Task: estimate the PET-OMat-S (machine-learned potential) result for Ga3Al2N5 in Imm2.
Answer: unit cell volume 226.0 Å³ and number of formula units Z 2

Task: estimate the r2SCAN result for hexagonal Mg2Ni.
Answer: unit cell volume 301.0 Å³, number of formula units Z 6 and volume per atom 16.72 Å³

Q: What does r2SCAN+rVV10 give for C10H8AuCl2N3O3 in C2/c?
A: The cell volume is 1180 Å³ and the number of atoms in the cell is 108.

Task: estimate the r2SCAN result for Sr2VO4F in Pc.
Answer: unit-cell volume (Z = 8) 994.6 Å³

Task: estimate the r2SCAN result for CeEuAgSi3 in Fmmm.
Answer: cell volume V (Z = 8) 1053 Å³

Q: What does r2SCAN give for Co5Ru in Amm2?
A: The unit-cell volume is 135.2 Å³, the number of atoms in the cell is 12 and the volume per atom is 11.27 Å³.

Q: What does PET-MAD-S 1.6 (machine-learned potential) give for GaAl5P6 in Cm?
A: The volume of the conventional unit cell (24 atoms) is 491.5 Å³.

Q: What does r2SCAN give for cubic CaSiO3 perovskite?
A: The unit cell volume (Z = 1) is 45.53 Å³.

Task: estimate the r2SCAN result for K4Nb2S11 in Pca2_1.
Answer: cell volume V 1800 Å³, number of formula units Z 4 and volume per atom 26.47 Å³

Task: estimate the GFN1-xTB (tight binding) result for B2NP in Cm.
Answer: cell volume (Z = 2) 78.57 Å³

Q: What does r2SCAN give for Ca2Cu3InGa4 in P-4m2?
A: The cell volume (Z = 1) is 186.3 Å³.

Task: estimate the r2SCAN+rVV10 result for SrTa3Se6 in P6_3/mcm.
Answer: unit cell volume 489.8 Å³ and number of formula units Z 2

Task: estimate the r2SCAN result for ScSiO3 in P2_1/c.
Answer: conventional cell volume (Z = 8) 471.6 Å³ and volume per atom 11.79 Å³

Task: estimate the HSE06 result for C15 PuPt2.
Answer: unit-cell volume (24 atoms) 452.3 Å³

Q: What does AM05 give for Au3Sn in P-6m2?
A: The cell volume (Z = 1) is 76.14 Å³ and the volume per atom is 19.04 Å³.

Task: estimate the PBEsol result for ZnZrH6 in R-3m.
Answer: unit cell volume (hexagonal axes, Z = 3) 160.0 Å³

Task: estimate the HSE03 result for τ-MnAl (remark: doubtful).
Answer: unit cell volume 30.51 Å³ and number of atoms in the cell 2

Q: What does r2SCAN give for SbAsO4 in I4_1/amd?
A: The unit cell volume (Z = 4) is 326.2 Å³.

Q: What does r2SCAN+rVV10 give for HgZnBeTe3 in Pmn2_1?
A: The unit-cell volume (12 atoms) is 335.5 Å³ and the volume per atom is 27.96 Å³.

Q: What does SCAN give for low cristobalite (SiO2)?
A: The volume of the conventional unit cell (Z = 4) is 169.7 Å³ and the volume per atom is 14.15 Å³.

Q: What does PBE give for monoclinic Ga2O3?
A: The unit-cell volume is 219.4 Å³ and the number of atoms in the cell is 20.

Task: estimate the r2SCAN result for Ir2FeAl in P4/mmm.
Answer: volume of the unit cell 54.04 Å³ and number of atoms in the cell 4

Task: estimate the BLYP result for Sr2Ga2Bi in Cmmm.
Answer: unit-cell volume 319.7 Å³ and number of atoms in the cell 10

Task: estimate the PBE result for MgEr4Ni in F-43m.
Answer: unit-cell volume (96 atoms) 2444 Å³